NbV<sub>4</sub>C<sub>4</sub> (I4/m, No. 87) was studied in PET-OMAD-S (machine-learned potential), where its volume of the conventional unit cell equals 181.3 Å³, its number of atoms in the cell equals 18 and its volume per atom equals 10.07 Å³.
GaIn<sub>5</sub>As<sub>5</sub>P (Pm, No. 6) was studied in DFT (LDA), where its volume of the conventional unit cell (Z = 1) equals 312.9 Å³.
LuMg<sub>6</sub>Ca (P-6m2, No. 187) was studied in PBEsol+U, where its volume of the conventional unit cell equals 198.7 Å³, its number of formula units Z equals 1 and its volume per atom equals 24.83 Å³.
Within DFT-HSE06, Sn<sub>2</sub>InFe<sub>3</sub> (Cmmm, No. 65) (remark: not the ground state) is found to have a volume of the conventional unit cell of 231.4 Å³ and a number of atoms in the cell of 12.
zinc-blende LiI (F-43m) was studied in DFT-r2SCAN, where its volume of the conventional unit cell (Z = 4) equals 263.4 Å³.
Within DFT-PBEsol, Hg<sub>6</sub>NbZr (Amm2, No. 38) is found to have a volume of the conventional unit cell of 963.1 Å³ and a number of formula units Z of 6.
Within DFT-r2SCAN, Ba<sub>8</sub>Sb<sub>4</sub>O<sub>17</sub> (Cm, No. 8) is found to have a volume of the conventional unit cell (58 atoms) of 998.8 Å³.
Within PET-OMat-S (machine-learned potential), PtVSi (F-43m, No. 216) is found to have a volume of the conventional unit cell of 197.5 Å³ and a number of formula units Z of 4.
GaPtYSc (Amm2, No. 38) was studied in PET-OMAD-S (machine-learned potential), where its volume of the conventional unit cell equals 163.7 Å³, its number of formula units Z equals 2 and its volume per atom equals 20.46 Å³.
Within DFT-r2SCAN, AlNaRb<sub>2</sub>P<sub>2</sub> (Ibam, No. 72) is found to have a volume of the conventional unit cell of 647.8 Å³ and a number of formula units Z of 4.
Within DFT-PBE, Ni<sub>2</sub>ZrMgSb<sub>2</sub> (P-4m2, No. 115) is found to have a volume of the conventional unit cell of 114.9 Å³ and a number of formula units Z of 1.
Bi<sub>2</sub>Au<sub>3</sub>Na<sub>2</sub>Rb (R-3m, No. 166) was studied in r2SCAN+rVV10, where its volume of the conventional unit cell (hexagonal axes, Z = 3) equals 659.0 Å³.